Simulation summary

[MACE-MPA-0 (machine-learned potential)] ordered Sc4Se2.5S0.5 [Immm]: unit-cell volume (28 atoms) = 601.4 Å³